DFT results

Formula  Space group  Case  Functional  Remark  Result
α-alumina  -  Zr_Al–Ca_Al pair  PBE0  -  charge-state transition level (1+/2+) referenced to the VBM 0.70 eV; charge-state transition level (0/1+) referenced to the VBM 1.06 eV; charge-state transition level (1-/0) referenced to the VBM 6.96 eV; charge-state transition level (2-/1-) referenced to the VBM 8.17 eV
Cu3In2GaSe6  C2  Cu vacancy, site 2a at 0 0 0  DD-RSH-CAM  -  charge-state transition level (1-/0) referenced to the VBM 0.04 eV; charge-state transition level (1-/0) under the CBM 1.34 eV
monoclinic lanthanum diselenide (LaSe2)  P2_1/c, monoclinic  Cl_Se, site 4e at 0.13 0.74 0.13  r2SCAN+rVV10 with HSE06 band edges  further charges may be stable  charge-state transition level (0/1+) referenced to the VBM 0.67 eV; charge-state transition level (0/1+) under the CBM 0.01 eV
monoclinic IGZO (InGaZnO4)  P2/m, monoclinic  V_Ga–Zn_Ga pair, an ordered alloy  DFT-HSE06  the host may rearrange around Zn_Ga–v_Ga(-1)  charge-state transition level (3-/1-) referenced to the VBM 1.98 eV; charge-state transition level (3-/1-) under the CBM 1.00 eV
rock-salt cadmium sulfide  Fm-3m, cubic  Ho_Cd  r2SCAN with HSE06 band edges  Its formation energy is below zero at every Fermi level, so either the crystal takes up this defect in bulk, or a competing phase that would limit it isn't listed; 4f levels left out  charge-state transition level (0/1+) referenced to the VBM 1.23 eV; charge-state transition level (0/1+) under the CBM 0.00 eV
Bi6MgO8(SO4)2  C2  F on O's site, site 2b at 0 0.28 0.5  r2SCAN with HSE06 band edges  -  charge-state transition level (0/1+) referenced to the VBM 3.65 eV; charge-state transition level (0/1+) under the CBM 0.65 eV; charge-state transition level (1-/0) referenced to the VBM 3.67 eV; charge-state transition level (1-/0) under the CBM 0.63 eV
triclinic Pb5Ti5O14  P1, triclinic  C_O, site 1a at 0.42 0.78 0.89  r2SCAN with HSE06 band edges  further charges may be stable  charge-state transition level (2-/0) referenced to the VBM 0.57 eV; charge-state transition level (2-/0) under the CBM 0.80 eV
hexagonal lanthanum oxide  P-3m1, trigonal  N_O–Hf_La pair  DFT-r2SCAN  -  charge-state transition level (0/3+) referenced to the VBM 1.32 eV
amorphous LaAlO3  -  interstitial O, mean over sites  DFT-HSE06  this method failed its lab check; a learned potential made the glass  charge-state transition level (2-/0) referenced to the VBM 1.97 eV; charge-state transition level (2-/0) under the CBM 3.29 eV
monoclinic BiSb7Te12  C2/m, monoclinic  Sn_Sb, site 8j at 0.15 0.38 0.19  DD-RSH-CAM  -  charge-state transition level (1-/0) referenced to the VBM 0.00 eV; charge-state transition level (1-/0) under the CBM 0.33 eV
CaAg2O4  I41/a  Ni on Ca's site  DFT-HSE06  -  charge-state transition level (0/1+) referenced to the VBM 0.47 eV; charge-state transition level (0/1+) under the CBM 2.01 eV
orthorhombic Rb3AuGe4  Pmmn, orthorhombic  H_i  r2SCAN with HSE06 band edges  further charges may be stable  charge-state transition level (1-/1+) referenced to the VBM 0.82 eV; charge-state transition level (1-/1+) under the CBM 0.49 eV
alpha-quartz SiO2  P3221  C on Si's site next to C on Si's site  PBE0  C_Si–C_Si(0) may not be converged  charge-state transition level (0/1+) referenced to the VBM 2.91 eV
tetragonal ordered Mg0.5Cd0.5SiP2  I-4, tetragonal  As_Si, site 2d at 0 0.5 0.75  r2SCAN with HSE06 band edges  -  charge-state transition level (0/1+) referenced to the VBM 1.61 eV; charge-state transition level (0/1+) under the CBM 0.50 eV; charge-state transition level (1-/0) referenced to the VBM 1.99 eV; charge-state transition level (1-/0) under the CBM 0.12 eV
HfZrO4  Pc  Y on Hf's site next to Y on Zr's site, an ordered alloy  DFT-r2SCAN  the host may rearrange around Y_Hf–Y_Zr(+2); the host may rearrange around Y_Hf–Y_Zr(+1)  charge-state transition level (1+/2+) referenced to the VBM -0.10 eV
orthorhombic BaMgTe2O7  Ama2, orthorhombic  N_O, site 4b at 0.25 0.49 0.96  DD-RSH-CAM  -  charge-state transition level (2+/3+) referenced to the VBM 1.92 eV; charge-state transition level (2+/3+) under the CBM 3.38 eV; charge-state transition level (1+/2+) referenced to the VBM 2.04 eV; charge-state transition level (1+/2+) under the CBM 3.26 eV; charge-state transition level (0/1+) referenced to the VBM 2.43 eV; charge-state transition level (0/1+) under the CBM 2.87 eV
triclinic MgGe2O5  P-1, triclinic  Ge_Mg  DD-RSH-CAM  further charges may be stable  charge-state transition level (0/2+) referenced to the VBM 4.40 eV; charge-state transition level (0/2+) under the CBM 2.01 eV
orthorhombic BaSiN2  Cmce, orthorhombic  Fe_Si  DFT-HSE06  -  charge-state transition level (2-/1-) referenced to the VBM 2.81 eV; charge-state transition level (2-/1-) under the CBM 1.32 eV
orthorhombic ordered In0.5Al0.5N  Pmc2_1, orthorhombic  Si_Al  DD-RSH-CAM  further charges may be stable  charge-state transition level (0/1+) referenced to the VBM 2.86 eV; charge-state transition level (0/1+) under the CBM 0.03 eV
hexagonal Rb2Se2  P-62m, hexagonal  P_Se, site 2e at 0 0 0.3  r2SCAN+rVV10 with HSE06 band edges  -  charge-state transition level (0/1+) referenced to the VBM 0.37 eV; charge-state transition level (0/1+) under the CBM 1.50 eV; charge-state transition level (1-/0) referenced to the VBM 1.55 eV; charge-state transition level (1-/0) under the CBM 0.33 eV
GdFeO3-type barium zirconium sulfide  -  V_S, site 4c at 0.5 0.25 0.56  DFT-HSE06  further charges may be stable  charge-state transition level (1+/2+) referenced to the VBM 1.81 eV; charge-state transition level (1+/2+) under the CBM 0.00 eV; charge-state transition level (0/1+) referenced to the VBM 1.81 eV; charge-state transition level (0/1+) under the CBM 0.00 eV
m-zirconia  -  Ta_Zr–Si_Zr pair  PBE0  -  charge-state transition level (1+/2+) referenced to the VBM 0.94 eV; charge-state transition level (1-/1+) referenced to the VBM 5.09 eV
strontium hexagallate magnetoplumbite  -  V_O, site 6h at 0.82 0.64 0.25  r2SCAN with HSE06 band edges  further charges may be stable; By its imaginary polar vibration the perfect crystal would distort at 0 K, and these numbers are for the undistorted form  charge-state transition level (1+/2+) referenced to the VBM 2.37 eV; charge-state transition level (1+/2+) under the CBM 1.61 eV; charge-state transition level (0/1+) referenced to the VBM 2.95 eV; charge-state transition level (0/1+) under the CBM 1.03 eV
zinc-blende GaAs  F-43m  C on As's site next to Ga on As's site  DFT-r2SCAN  -  charge-state transition level (0/1+) referenced to the VBM -0.05 eV; charge-state transition level (1-/0) referenced to the VBM 0.18 eV; charge-state transition level (2-/1-) referenced to the VBM 0.52 eV; charge-state transition level (3-/2-) referenced to the VBM 0.88 eV